Al2SeS in P2/m by DFT (PBEsol) (remark: without LO-TO splitting) => highest phonon wavenumber at q = 0 (without LO–TO splitting) 469 cm^-1
tetragonal PtSe in P4$_2$/m by DFT (r2SCAN) (remark: without LO-TO splitting) => highest phonon wavenumber at q = 0 (without LO–TO splitting) 269 cm^-1
tetragonal LaPdGe$_2$Si in I4mm, -2% biaxial strain in the (100) plane by DFT (PBEsol) (remark: without LO-TO splitting) => highest phonon wavenumber at q = 0 (without LO–TO splitting) 359 cm^-1
tetragonal InGa$_2$Al$_2$As$_5$ in I$\bar{4}$m2, +3% uniaxial strain along [110] by DFT (r2SCAN) (remark: without LO-TO splitting) => highest phonon wavenumber at q = 0 (without LO–TO splitting) 376 cm^-1
tetragonal AgHg$_2$AlS$_4$ in I$\bar{4}$2m by DFT (r2SCAN) (remark: without LO-TO splitting) => highest phonon wavenumber at q = 0 (without LO–TO splitting) 423 cm^-1
orthorhombic In$_2$S in Cmcm, -1.5% biaxial strain in the (001) plane by DFT (r2SCAN) (remark: without LO-TO splitting) => highest phonon wavenumber at q = 0 (without LO–TO splitting) 180 cm^-1
antiperovskite La$_3$InO in Pm$\bar{3}$m, at 1 GPa by DFT (r2SCAN) (remark: without LO-TO splitting) => highest phonon wavenumber at q = 0 (without LO–TO splitting) 341 cm^-1
monoclinic Sr$_2$CaMgSe$_4$ in P2/m by r2SCAN+rVV10 (remark: without LO-TO splitting) => highest phonon wavenumber at q = 0 (without LO–TO splitting) 240 cm^-1
orthorhombic Ba$_3$LaMn$_2$O$_8$ in Amm2 by r2SCAN+U (remark: has imaginary modes; without LO-TO splitting) => highest phonon wavenumber at q = 0 (without LO–TO splitting) 516 cm^-1
tetragonal Ti$_3$Ni in P4/mmm by DFT (r2SCAN) (remark: without LO-TO splitting) => highest phonon wavenumber at q = 0 (without LO–TO splitting) 283 cm^-1
tetragonal SrAgO$_2$ in P4/mmm, +0.8% uniaxial strain along [001] by DFT (LDA) (remark: without LO-TO splitting) => highest phonon wavenumber at q = 0 (without LO–TO splitting) 598 cm^-1
orthorhombic Ga$_4$NP$_2$Bi in Pmm2 by PET-OMAD-S (machine-learned potential) (remark: without LO-TO splitting) => highest phonon wavenumber at q = 0 (without LO–TO splitting) 430 cm^-1